Task: estimate the PBEsol result for Rh2Cu7 (P-31m).
Answer: volume of the conventional unit cell (9 atoms) 107.3 Å³

Task: estimate the r2SCAN+U result for CaLaMnSnO6 (P1).
Answer: conventional cell volume (20 atoms) 249.4 Å³

Q: What does rVV10 give for MoTe2 (P63mc)?
A: The unit-cell volume (Z = 4) is 322.2 Å³.

Q: What does r²SCAN give for CdMg4Pb (Amm2)?
A: The cell volume V (Z = 2) is 275.6 Å³.

Q: What does r2SCAN+rVV10 give for AsCl6HgLi (C2)?
A: The unit cell volume is 440.6 Å³, the number of atoms in the cell is 18 and the volume per atom is 24.48 Å³.

Q: What does PBEsol give for Fe6CoPt2Mn (P4mm)?
A: The cell volume (Z = 1) is 118.5 Å³ and the volume per atom is 11.85 Å³.

Q: What does r²SCAN give for MgPb3S5Sn (R3m)?
A: The unit cell volume (hexagonal axes) is 732.5 Å³ and the number of formula units Z is 3.

Q: What does r²SCAN give for Al5Y (P4/mmm)?
A: The unit cell volume (6 atoms) is 113.3 Å³ and the volume per atom is 18.88 Å³.

Task: estimate the BEEF-vdW result for BiCu2SbSr2 (P-4m2).
Answer: unit-cell volume 336.2 Å³ and number of formula units Z 2

Task: estimate the PBEsol result for BaO6Ti3 (P4/mmm).
Answer: unit-cell volume 117.1 Å³ and number of formula units Z 1

Q: What does r2SCAN+U give for CrCu2O5 (C2/c)?
A: The unit cell volume is 367.4 Å³, the number of formula units Z is 4 and the volume per atom is 11.48 Å³.

Task: estimate the r²SCAN result for Cl4GdLi (I41/a).
Answer: cell volume 551.8 Å³ and number of formula units Z 4

Q: What does r²SCAN give for Hf3N4Y (R-3m)?
A: The cell volume (hexagonal axes, 24 atoms) is 293.0 Å³.

Task: estimate the MACE-MPA-0 (machine-learned potential) result for O2Ti (Pnma) (remark: doubtful).
Answer: unit-cell volume (12 atoms) 207.3 Å³

Q: What does LDA give for CsLiMgS2 (C2/m)?
A: The unit cell volume (20 atoms) is 471.1 Å³.

Task: estimate the HSE06 result for CGaV2 (R-3m).
Answer: conventional cell volume (hexagonal axes, Z = 3) 140.7 Å³

Q: What does SevenNet-l3i5 (machine-learned potential) give for LuTaO4 (Cmc21)?
A: The unit cell volume is 321.6 Å³ and the number of atoms in the cell is 24.

Task: estimate the r²SCAN result for AsBiCdO6Sr (R3).
Answer: unit cell volume (hexagonal axes, 30 atoms) 394.3 Å³

Q: What does r2SCAN+rVV10 give for CrGaTe3 (Pnma)?
A: The cell volume V is 591.4 Å³ and the number of formula units Z is 4.

Task: estimate the r²SCAN result for Ag4S2SeTe3 (Cm).
Answer: volume of the unit cell (20 atoms) 525.1 Å³

Q: What does PBE give for Co9V2W (R3m)?
A: The unit cell volume (hexagonal axes, Z = 3) is 398.9 Å³.

Q: What does PBE+D3 give for hcp Sr (P63/mmc)?
A: The cell volume V (2 atoms) is 108.7 Å³.

Task: estimate the r2SCAN+rVV10 result for BeH4K2 (P21/m).
Answer: volume of the conventional unit cell 220.8 Å³, number of atoms in the cell 14 and volume per atom 15.77 Å³

Task: estimate the r²SCAN result for LiGeO2F (Pm).
Answer: cell volume V (30 atoms) 264.9 Å³ and volume per atom 8.830 Å³

Q: What does PBEsol give for InLuNi (P-62m)?
A: The conventional cell volume (Z = 3) is 167.3 Å³.

Task: estimate the r2SCAN+rVV10 result for GeTeS4 (P1).
Answer: volume of the unit cell 1922 Å³ and number of atoms in the cell 72

Q: What does r2SCAN+D3(BJ) give for WSnS4 (P-3m1)?
A: The cell volume V is 241.6 Å³ and the number of formula units Z is 2.

Task: estimate the r2SCAN-L result for CGeZr2 (R3m).
Answer: cell volume V (hexagonal axes) 199.6 Å³ and number of atoms in the cell 12

Q: What does r²SCAN give for CoPd2 (I4/mmm)?
A: The volume of the unit cell (6 atoms) is 82.80 Å³.

Task: estimate the PET-MAD-S 1.6 (machine-learned potential) result for CHfNZr (P3m1).
Answer: cell volume V 49.08 Å³ and number of atoms in the cell 4

Task: estimate the SevenNet-0 (machine-learned potential) result for Cs2O12SrV4 (P4/mmm).
Answer: volume of the conventional unit cell 371.7 Å³ and number of formula units Z 1

Task: estimate the r2SCAN+rVV10 result for K2CuBe3P3 (P63mc).
Answer: cell volume V (Z = 2) 324.4 Å³